First-principles data

Task: estimate the LDA result for Li9NS3 (Pm-3m).
Answer: cell volume 154.6 Å³ and number of formula units Z 1

Q: What does r2SCAN-L give for CHfN3Nb3 (Pm-3m)?
A: The cell volume is 88.89 Å³, the number of formula units Z is 1 and the volume per atom is 11.11 Å³.

Task: estimate the r²SCAN result for AlAs2B (P-4m2).
Answer: cell volume 72.54 Å³ and number of formula units Z 1

Q: What does PBEsol give for HfO8Zr3 (R-3m)?
A: The cell volume (hexagonal axes) is 388.4 Å³ and the number of formula units Z is 3.

Task: estimate the PBEsol result for As3GeHg2PSn (P1).
Answer: cell volume 206.2 Å³ and number of formula units Z 1

Task: estimate the PET-OMAD-S (machine-learned potential) result for BaTe3 (P-421m).
Answer: cell volume (8 atoms) 264.9 Å³

Q: What does PBE give for C2SiTi (Cm)?
A: The cell volume (56 atoms) is 662.6 Å³.

Task: estimate the rev-vdW-DF2 result for ZnCl2 (R-3m).
Answer: cell volume (hexagonal axes, Z = 3) 191.1 Å³ and volume per atom 21.24 Å³

Q: What does LDA give for ordered Nb0.25Ta0.75 (P4/mmm)?
A: The cell volume is 68.66 Å³ and the number of atoms in the cell is 4.

Q: What does PBEsol give for SrCa2Te2Se (C2/m) (remark: doubtful: it relaxed to a cell whose proportions differ from the given one's by over 8%)?
A: The cell volume (24 atoms) is 736.4 Å³.

Task: estimate the SevenNet-0 (machine-learned potential) result for Cd2InO5Sc (P63/mmc).
Answer: cell volume (Z = 2) 268.1 Å³

Q: What does PBE+U give for Ni2O7Si2Tl2 (Ama2)?
A: The cell volume (52 atoms) is 762.3 Å³.

Task: estimate the HSE06 result for LiAgZnSiSe3Te (P1).
Answer: cell volume 198.9 Å³ and number of formula units Z 1

Q: What does WC give for BaNb4O6 (P4/mmm)?
A: The cell volume (Z = 1) is 142.9 Å³.

Q: What does r2SCAN+rVV10 give for C (R-3m)?
A: The cell volume (hexagonal axes, 12 atoms) is 106.8 Å³.

Task: estimate the r2SCAN+rVV10 result for AgBaFTe (P4/nmm).
Answer: cell volume 195.8 Å³ and number of formula units Z 2

Task: estimate the PBEsol result for Ga5RhU (P4/mmm).
Answer: cell volume (Z = 1) 121.2 Å³ and volume per atom 17.31 Å³

Task: estimate the r2SCAN+rVV10 result for BiGeTe2 (P-3m1).
Answer: cell volume (Z = 2) 265.0 Å³

Q: What does LDA give for Ti3Ta3Al2C4 (P-3m1)?
A: The cell volume is 149.9 Å³ and the number of atoms in the cell is 12.

Task: estimate the PET-OMat-S (machine-learned potential) result for Cd5STe4 (Cm).
Answer: cell volume 684.1 Å³ and number of formula units Z 2

Q: What does PBE+D3(BJ) give for CuTe2Cl (P21/c)?
A: The cell volume (16 atoms) is 415.9 Å³ and the volume per atom is 25.99 Å³.

Task: estimate the r2SCAN+U+rVV10 result for tetragonal MoO2.
Answer: cell volume 68.88 Å³, number of atoms in the cell 6 and volume per atom 11.48 Å³

Task: estimate the PBE result for TiTaN2 (P3m1).
Answer: cell volume (4 atoms) 50.51 Å³ and volume per atom 12.63 Å³

Task: estimate the r²SCAN result for La2NiO6Ru (P21/c).
Answer: cell volume (Z = 2) 245.2 Å³

Q: What does r2SCAN+rVV10 give for ordered FeTe0.75Se0.25 (P1)?
A: The cell volume is 191.7 Å³ and the number of atoms in the cell is 8.

Q: What does PET-OMat-S (machine-learned potential) give for Cd2LaY (Fm-3m)?
A: The cell volume is 459.5 Å³ and the number of formula units Z is 4.

Q: What does r²SCAN give for ordered Sr0.25Ca0.75O (Cmmm)?
A: The cell volume is 233.8 Å³ and the number of atoms in the cell is 16.

Q: What does PBEsol give for CaGa2Se2Te2 (Cccm)?
A: The cell volume is 770.6 Å³ and the number of formula units Z is 4.

Q: What does MS1 give for Cs3H4K (Pm-3m)?
A: The cell volume is 253.0 Å³ and the number of formula units Z is 1.

Task: estimate the r2SCAN+rVV10 result for Ir2P2Sr (P3221).
Answer: cell volume 276.3 Å³ and number of formula units Z 3

Q: What does PBEsol give for Hg2Zn3S2Te3 (R3m)?
A: The cell volume (hexagonal axes) is 806.8 Å³ and the number of formula units Z is 3.

Q: What does PBEsol give for Au2SbSn (P-6m2)?
A: The cell volume is 91.93 Å³ and the number of atoms in the cell is 4.